Calculated properties

| Crystal | Symmetry | Theory | Volume of the unit cell (hexagonal axes, 12 atoms) [Å³] |
|---|---|---|---|
| ZnSb₂Te | R3m | optB86b-vdW+U | 374.5 |